Simulation summary

compound	space group	functional	remark	C11 [GPa]	C12 [GPa]	C13 [GPa]	C33 [GPa]	C44 [GPa]
YCu5Sb	P4/mmm	SevenNet-0 (machine-learned potential)	doubtful: the cell is unstable against strain in DFT	95.10	97.04	78.67	108.7	5.88